Computed values

Q: What does r²SCAN give for CaY8 (I4/mmm)?
A: The resistivity × MFP, worst axis is 53.0 ×10⁻¹⁶ Ω m².

Q: What does HSE06 give for La<sub>2</sub>GaN<sub>3</sub> (C2/c)?
A: The theoretical band-gap energy is 2.62 eV.

Q: What does r²SCAN give for Rh<sub>4</sub>IrPt<sub>5</sub> (P-1)?
A: The Rh 4d orbital occupancy per atom is 8.2, the mean energy of the filled rhodium 4d states measured from the Fermi level is -2.90 eV, the Ir 5d orbital occupancy per atom is 7.8, the mean energy of the filled iridium 5d states measured from the Fermi level is -3.60 eV, the Pt 5d orbital occupancy per atom is 8.8 and the mean energy of the filled platinum 5d states measured from the Fermi level is -3.87 eV.

Task: estimate the r²SCAN result for Ni<sub>5</sub>Pt<sub>2</sub>Sb (Fmmm).
Answer: magnitude of the Ni spin magnetic moment with spin-orbit coupling 0.51 μB, magnitude of the Pt spin magnetic moment with spin-orbit coupling 0.19 μB and total spin magnetization with SOC 2.70 μB per formula unit

Task: estimate the r2SCAN+SOC result for conduction electrons in La<sub>2</sub>YSbO<sub>7</sub> (Imma).
Answer: thermopower S with 1e+18 carriers/cm³ at 900 K -562 μV/K, thermopower S with 1e+19 carriers/cm³ at 900 K -365 μV/K, thermopower S with 1e+20 carriers/cm³ at 900 K -180 μV/K and thermopower S with 1e+21 carriers/cm³ at 900 K -48 μV/K

Task: estimate the r2SCAN+rVV10 result for Ba<sub>2</sub>PdAuSb<sub>2</sub> (P-6m2) (remark: metallic, and in good metals electrons carry most of the heat).
Answer: bulk-to-shear modulus ratio 2.06, compressional wave velocity 3.51 km s⁻¹, transverse speed of sound 1.91 km s⁻¹, mean sound velocity v<sub>m</sub> 2.13 km s⁻¹, θ<sub>D</sub> 203 K and amorphous limit of the lattice thermal conductivity 0.42 W/mK

Q: What does PBEsol+DMFT give for Pt4NiHg (P4/mmm)?
A: The maximum PM-phase persistent d-shell moment is 0.398 μB, the max. instantaneous d moment is 1.051 μB and the effective mass enhancement is 1.373.

Q: What does r²SCAN give for La<sub>2</sub>ScRhPd<sub>2</sub>Sn<sub>3</sub> (Amm2)?
A: The principal EFG component V<sub>zz</sub> at the La site is 6.77 ×10²¹ V/m², the η of the EFG at La is 0.27, the modulus of the lanthanum nuclear quadrupole coupling e²Qq/h is 33.7 MHz, the frequency of the uppermost La NQR line is 7.17 MHz, the principal EFG component V<sub>zz</sub> at the Sc site is -0.74 ×10²¹ V/m² and the η of the EFG at Sc is 0.18.

Task: estimate the HSE06 result for BaGaGeF (P4/nmm) (remark: doubtful).
Answer: DOS within ~0.2 eV of E<sub>F</sub> 0.073 states/eV per atom

Q: What does Boltzmann equation in PBEsol give for MgZn<sub>2</sub>P<sub>2</sub> (P-3m1) (temperature: 300)?
A: The isotropic average of κ<sub>ph</sub> at room temperature from the Peierls-Boltzmann equation at the PBEsol level is 3.86 W/mK, the smallest eigenvalue of κ<sub>lat</sub> (PBEsol, phonon BTE, T = 300 K) is 2.93 W/mK, the max/min anisotropy ratio of κ<sub>lat</sub> at room temperature from Boltzmann transport calculations using the PBEsol functional is 1.48, the mean relative phonon linewidth at room temperature (BTE, PBEsol) is 4.60 % and the interband tunnelling share of κ<sub>lat</sub> at room temperature (Boltzmann equation, PBEsol functional) is 6.00 %.

Q: What does SevenNet-l3i5 (machine-learned potential) give for ordered Cd<sub>0.5</sub>Zn<sub>0.5</sub>Al<sub>2</sub>O<sub>4</sub> (R3m)?
A: The formation energy from the elements is -2.41 eV atom⁻¹.

Q: What does r²SCAN give for B1 CsBr?
A: The electronic band gap at the r2SCAN level without SOC is 5.01 eV.
Measurements on CsBr (Pm-3m) find a band gap of 7.3 eV.

Q: What does PET-OMAD-S (machine-learned potential) give for ScGaAl2N4 (P2/m)?
A: The lowest zone-center optical phonon frequency (negative if imaginary) is 155.4 cm-1, the mean phonon thermal conductivity κ<sub>ph</sub> at a temperature of 300 K is 10.06 W/mK and the orientation-averaged phonon thermal conductivity at room temperature for isotopically pure material is 10.09 W/mK.

Q: What does r2SCAN+SOC give for p-type transport in chalcopyrite CdSiAs<sub>2</sub>?
A: The (PF/τ)_max (300 K) is 13 ×10¹⁰ W/(m K² s), the (PF/τ)_max (600 K) is 37 ×10¹⁰ W/(m K² s) and the (PF/τ)_max (900 K) is 57 ×10¹⁰ W/(m K² s).

Q: What does r²SCAN give for ordered In<sub>0.25</sub>Ga<sub>0.75</sub>P (Pmm2)?
A: The theoretical band-gap energy is 1.69 eV.

Task: estimate the HSE06 result for aluminum-site niobium (site 3 of 3) in Al<sub>4</sub>CO<sub>4</sub> (Cmc2<sub>1</sub>) (12.5% Nb doping).
Answer: lattice constant a 5.859 Å, unit-cell edge length b 8.532 Å, cell parameter along the c axis 9.321 Å, average of the 4 shortest interatomic distances from the doping site 2.061 Å and relative change in volume per atom 4.428 %